Simulation summary

- MnPtI<sub>6</sub> (space group P312, No. 149): r2SCAN+U magnetic moment 0.00 μ_B/atom
- FeO<sub>2</sub> (space group C2, No. 5): r2SCAN+U magnetic moment 0.00 μ_B/atom
- TiMo (space group Imma, No. 74): PBE magnetic moment 0.00 μ_B/atom
- SrAgBi (space group P63/mmc): r2SCAN+rVV10 magnetic moment 0.00 μ_B/atom
- Y<sub>2</sub>GeSi<sub>2</sub> (space group Immm, No. 71): r²SCAN magnetic moment 0.00 μ_B/atom
- TiNiGe (space group F-43m, No. 216), at the lattice parameters of TiNiSn: PBEsol magnetic moment 0.00 μ_B/atom
- NiRu (space group R-3m, No. 166), at the lattice parameters of NiCu: optB88-vdW magnetic moment 0.00 μ_B/atom
- Pb<sub>4</sub>ZrTi<sub>3</sub>O<sub>12</sub> (space group I4mm, No. 107): HSE06 magnetic moment 0.00 μ_B/atom
- Pd3Zn4 (space group Immm): r2SCAN+rVV10 magnetic moment 0.00 μ_B/atom
- LiCuS (space group Cmcm): vdW-DF-cx magnetic moment 0.00 μ_B/atom
- K<sub>2</sub>LiMnF<sub>6</sub> (space group C2/m, No. 12): r2SCAN+U (remark: the magnetic order is undecided) magnetic moment 0.40 μ_B/atom
- CsPbBr<sub>3</sub> (space group R-3, No. 148): r2SCAN+rVV10 magnetic moment 0.00 μ_B/atom